Ag₂SiTeS₄ (P1, No. 1) was studied in r2SCAN+rVV10, where its cell volume per atom equals 22 Å^3/atom.
Within r2SCAN+rVV10, RbY₂Te₃ (P6₃/mmc, No. 194) is found to have an elastic shear modulus of 21 GPa and a Young's modulus of 54 GPa.
Within r2SCAN, zirconium silicon sulfide (P4/nmm, No. 129) (biaxial ε_∥ = -1%, (110) plane) is found to have an E(ε) − E(0) of 3.466 meV/atom and an avg. in-plane stress (+ = tension) of -3.264 GPa.
Within r2SCAN with HSE06 band edges, zirconium on the lutetium site (Zr(Lu)) in Lu₂ZrO₅ (Cmcm, No. 63) (at the chemical potential limit most favorable to the defect) (remark: further charges may be stable) is found to have a defect formation energy with E_F halfway between the VBM and CBM of -1.42 eV.
Within strained cells' stresses (r2SCAN), AgZnGaS₃ (Cm, No. 8) is found to have a longitudinal modulus C_L as entered in AMSET of 106 GPa.
Within r2SCAN, LaNbSi (I4/mmm, No. 139) is found to have a computed bandgap of 0.0 eV.
Within r2SCAN+rVV10, CsTlPb2Br6 (R3) is found to have a 5p-projected electron count per Cs site in the occupied bands of 6.0, a mean energy of the filled cesium 5p states measured from the valence band edge of -7.63 eV, a 6s-projected electron count per Tl site in the occupied bands of 2.0, a mean energy of the filled thallium 6s states measured from the valence band edge of -4.10 eV, a 6p-projected electron count per Tl site in the occupied bands of 0.7 and a 6s-projected electron count per Pb site in the occupied bands of 2.0.
LaCo₂Ge (P6₃/mmc, No. 194) was studied in r2SCAN, where its imaginary dielectric function ε_2 (interband only) at 0.5 eV equals 47, its imaginary dielectric function ε_2 (interband only) at 0.75 eV equals 30, its imaginary dielectric function ε_2 (interband only) at 1 eV equals 21, its imaginary dielectric function ε_2 (interband only) at 1.25 eV equals 21, its imaginary dielectric function ε_2 (interband only) at 1.5 eV equals 20 and its imaginary dielectric function ε_2 (interband only) at 2 eV equals 16.
La₂Rh₄CuSn₃ (P4̄m2, No. 115) was studied in r2SCAN, where its DOS(E_F) equals 0.51 per eV per atom.
Within MACE-MPA-0 (machine-learned potential), Pb₂MgSn₃Se₆ (C2/m, No. 12) is found to have a bulk modulus B_0 of 38 GPa.
Within DD-RSH-CAM, barium on the rubidium site (Ba(Rb)) in Rb₂CuTaSe₄ (Fddd, No. 70) (remark: further charges may be stable) is found to have a transition level ε(+/0) measured from the VBM of 3.13 eV and a donor ionization energy (+/0) of 0.70 eV.
Cs₂Ni₃CoF₁₂ (C2/m, No. 12) was studied in HSE06, where its computed E_g (one spin channel) equals 5.68 eV.
TiNi₁₄Al (P4/mmm, No. 123) was studied in r2SCAN, where its ΔH_f equals -0.2 eV/atom.
Within r2SCAN, the MnCo₃Al₂(101̄0) surface (P3̄m1, No. 164) (terminated by MnCo₂Al over Co₂Al₂) is found to have a vertical relaxation of surface manganese (negative towards the centre of the slab) of 0.01 angstrom, a vertical relaxation of surface cobalt (negative towards the centre of the slab) of -0.07 angstrom and a vertical relaxation of surface aluminum (negative towards the centre of the slab) of -0.07 angstrom.
digallium pentatelluride (100) [I4/m] covered by tantalum pentoxide (110) [C2/c] was studied in r2SCAN+rVV10 with HSE06 band edges, where its VBO (Ta₂O₅ − Ga₂Te₅) equals -1.41 eV and its CBO (Ta₂O₅ − Ga₂Te₅) equals 1.78 eV.
Within LDA, NiCN2 (P-6m2) is found to have a total magnetic moment per atom of 0.0 μB/atom.
Ga₆AsSb₅ (R3, No. 146) was studied in r2SCAN, where its ΔH_f equals -0.2 eV/atom.
BaIrNiCu (R3m, No. 160) (biaxial ε_∥ = +1.6%, (0001) plane) was studied in HISS, where its computed bandgap equals 0.0 eV.
Ca2Pt3Sb (R-3m) was studied in r2SCAN, where its mean Ca Bader volume equals 13.3 Å^3, its mean Pt Bader volume equals 23.8 Å^3 and its mean Sb Bader volume equals 21.5 Å^3.
Within r2SCAN, SrZnOTe (Pnma, No. 62) is found to have a principal EFG component V_zz at the Sr site of -8.45 ×10²¹ V/m², an EFG asymmetry (Sr) of 0.78, an abs(C_Q) for Sr of 62.3 MHz, a position of the highest-frequency peak in the strontium NQR spectrum of 9.87 MHz, a principal EFG component V_zz at the Zn site of -7.90 ×10²¹ V/m² and an EFG asymmetry (Zn) of 0.15.
Within r2SCAN+rVV10 with HSE06 band edges, tellurium on the antimony site (Te(Sb)) in GeSb₄S₇ (P2₁/m, No. 11) (at (0.42, 0.25, 0.88), Wyckoff 2e, for the growth condition that minimizes the defect's E_f) is found to have a defect formation energy with E_F halfway between the VBM and CBM of 1.30 eV.
Within HSE06, the (011̄2) surface plane of Li₂(BH₄)(NH₂) (R3̄, No. 148) (terminated by H (out of HN) over half a plane of H, H, N (out of HN) and LiH₄, from the bulk band edges) is found to have a surface IP of 6.9 eV.
CaFe₃Al₉ (C2/m, No. 12) was studied in r2SCAN (remark: metallic, and in good metals electrons carry most of the heat), where its K/G equals 1.34, its v_l equals 7.34 km s⁻¹, its transverse sound velocity equals 4.49 km s⁻¹, its average sound velocity equals 4.96 km s⁻¹, its characteristic Debye temperature Θ equals 596 K and its lower limit of lattice thermal conductivity equals 1.5 W/mK.
the Ba₄ZrO₆(112̄0) surface (R3̄c, No. 167) (terminated by 2 Ba over 2 O, from the bulk band edges) was studied in HSE06, where its surface IP equals 4.2 eV.